{"formula": "Ca2NI", "sg": "P63/mmc", "xc": "r2SCAN+rVV10", "energy of formation [eV per atom]": -1.43}
{"formula": "VCo4Al5", "sg": "P4/mmm", "xc": "HSE", "remark": "doubtful: it includes the strain energy of another functional's geometry", "energy of formation [eV per atom]": -0.42}
{"formula": "ordered In0.5Ga0.25Al0.25As", "sg": "P2221", "xc": "r²SCAN", "energy of formation [eV per atom]": -0.46}
{"formula": "Tl3(SO4)F", "sg": "P-43m", "xc": "r²SCAN", "energy of formation [eV per atom]": -1.46}
{"formula": "Sr3Ca3Pb10", "sg": "C2", "xc": "r²SCAN", "energy of formation [eV per atom]": -0.54}
{"formula": "Hg2ZnSeTe2", "sg": "I-4m2", "xc": "PBEsol+D3", "energy of formation [eV per atom]": -0.20}
{"formula": "Mo3Rh2Cu3", "sg": "R32", "xc": "vdW-DF-cx", "remark": "doubtful: it includes the strain energy of another functional's geometry", "energy of formation [eV per atom]": 0.17}
{"formula": "Sr3Hf2O7", "sg": "Ccce", "xc": "r²SCAN", "energy of formation [eV per atom]": -3.53}